Task: estimate the PBEsol result for Nb10MnRe in I4/mmm.
Answer: volume of the unit cell (24 atoms) 399.4 Å³

Q: What does r2SCAN give for YNb2B6 in P6/mmm?
A: The volume of the unit cell is 90.04 Å³ and the number of formula units Z is 1.